First-principles data

Nb3S5 (P1), electrons by HSE06 + spin-orbit coupling → highest power factor over relaxation time (300 K) 6.9 ×10¹⁰ W/(m K² s), highest power factor over relaxation time (600 K) 11 ×10¹⁰ W/(m K² s), highest power factor over relaxation time (900 K) 7.4 ×10¹⁰ W/(m K² s)
Mg3(BO3)(OH)3 (P63/m), electrons by HSE06 + spin-orbit coupling → highest power factor over relaxation time (300 K) 3.4 ×10¹⁰ W/(m K² s), highest power factor over relaxation time (600 K) 8.2 ×10¹⁰ W/(m K² s), highest power factor over relaxation time (900 K) 12 ×10¹⁰ W/(m K² s)
Al2Mo3O12 (Pbcn, no. 60), conduction-band electrons by r2SCAN + spin-orbit coupling (remark: The electrons are so heavy that they may hop rather than move in bands, which the calculation assumes) → highest power factor over relaxation time (600 K) 5.7 ×10¹⁰ W/(m K² s), highest power factor over relaxation time (900 K) 5.6 ×10¹⁰ W/(m K² s)
B-type Sc2O3 (C2/m), holes by HSE06 + spin-orbit coupling → highest power factor over relaxation time (300 K) 9.4 ×10¹⁰ W/(m K² s), highest power factor over relaxation time (600 K) 25 ×10¹⁰ W/(m K² s), highest power factor over relaxation time (900 K) 37 ×10¹⁰ W/(m K² s)